MgMnTi(PO4)3 (Cc, No. 9) by r2SCAN+U -> 44 component of the elastic stiffness tensor in Voigt notation 53.4 GPa, 55 component of the elastic stiffness tensor in Voigt notation 39.7 GPa, 66 component of the elastic stiffness tensor in Voigt notation 45.3 GPa, 15 component of the elastic stiffness tensor in Voigt notation -8.6 GPa, 25 component of the elastic stiffness tensor in Voigt notation 16.1 GPa, 35 component of the elastic stiffness tensor in Voigt notation 30.8 GPa
Fm-3m NbC(100) on F-43m CdTe(110) by r2SCAN+rVV10 (remark: this method failed a lab check: work of separation) -> work of separation 0.62 J/m2
Cu2GaAlSe2S2 (C2), Ga vacancy, in the growth that favours it most by r2SCAN with HSE06 band edges (remark: further charges may be stable) -> defect formation energy at mid-gap 1.76 eV
ordered RbCd1.5Zn0.5F6 (R-3m, No. 166) by r²SCAN -> electric field gradient (EFG) V_zz at rubidium nuclei -1.25 ×10²¹ V/m², η of the EFG at Rb 0.00, Rb NQCC (absolute value) 4.04 MHz, position of the highest-frequency peak in the rubidium NQR spectrum 2.02 MHz, electric field gradient (EFG) V_zz at cadmium nuclei -3.46 ×10²¹ V/m², η of the EFG at Cd 0.79
Ba2CaZn3 (Cmmm, No. 65) by r²SCAN -> free-carrier plasma energy without interband screening 3.17 eV, lowest of the three principal unscreened plasma energies 2.81 eV, lowest bulk plasmon energy 8.77 eV, localised surface plasmon Q factor (−ε_1/ε_2) for 633 nm light 0.52, solar-weighted absorptance of an optically thick sample 34 %, visible light transmittance of a 10 nm film 39 %
Sr2RhSbO6 (P2_1/c, No. 14), vacant oxygen site, site 4e at 0.25 0.72 0.46 by r2SCAN with HSE06 band edges (remark: further charges may be stable) -> zero-phonon line for hole capture in charge state -1 1.72 eV, relaxation energy for hole capture in charge state -1 0.26 eV, mean phonon energy ħω for hole capture at q = -1 57 meV, Huang–Rhys factor S (lower bound, hole capture, q = -1) 4.7, crossing-point barrier for nonradiative multiphonon hole capture by the center in charge state -1 2.01 eV, PL peak position for radiative hole capture by the -1 charge state 1.46 eV
CdTe (P-3m1) by LDA (VWN) -> m_h* (harmonic average over directions) 0.215 mₑ [observed: CdTe (F-43m): hole mass = 0.72 m_e]
CrRh6Au (P4/mmm, No. 123) by GGA-PBEsol -> transverse wave speed c_T in a polycrystalline solid 3.273 km s⁻¹, Θ_D (elastic) 454.3 K
ScOsH5 (Cmcm, No. 63) by r2SCAN shifted to the HSE06 gap -> n_∞ 3.00, ε_∞ 9.02, RI at 589 nm 3.48, optical anisotropy Δn in the long-wavelength limit 0.257, 589 nm birefringence 0.742, energy at which direct absorption first reaches 1 per micrometre 2.31 eV
Fe2TiTe3 (P21/m) by r2SCAN+rVV10 -> Fermi-level DOS including spin-orbit effects 0.22 per eV per atom
ZnO (P3m1, No. 156) by r²SCAN -> Froehlich coupling parameter of the electron polaron 0.722, polaron binding energy E_pol (electron) 51 meV, electron polaron mass 0.22 mₑ, mean longitudinal optical phonon energy 70 meV
zinc-blende InAs (F-43m) by r2SCAN+rVV10 -> density 5.60 g/cm^3, formation energy with respect to competing phases -274 meV atom⁻¹, atomization energy per atom 3.21 eV atom⁻¹ [observed: density = 5.66 g/cm³ (300 K), cohesive energy = 131.5 kcal/mol, or 2.851 eV per atom]
CaCuGe2O6 (C2/c, No. 15) by r²SCAN (remark: elastically unstable) -> 11 component of the elastic stiffness tensor in Voigt notation 179 GPa, 12 component of the elastic stiffness tensor in Voigt notation 70.0 GPa, 13 component of the elastic stiffness tensor in Voigt notation 75.5 GPa, 22 component of the elastic stiffness tensor in Voigt notation 113 GPa, 23 component of the elastic stiffness tensor in Voigt notation 64.0 GPa, 33 component of the elastic stiffness tensor in Voigt notation 213 GPa
Mg4Te3I2 (I-4m2, No. 119) by r2SCAN+rVV10 with the gap of HSE06, with independent particles -> optical constant k of the film at 193 nm 1.81, film RI at 193 nm 2.15
AgInSn3 (C2/m, No. 12), (001) face, 11.6 Å film by r²SCAN -> calculated E_g 0.0 eV
CaCu2O2 (I41/amd), electrons by HSE06+SOC -> peak thermoelectric power factor per relaxation time at 900 K for a thermopower magnitude of 100 μV/K or more 12 ×10¹⁰ W/(m K² s)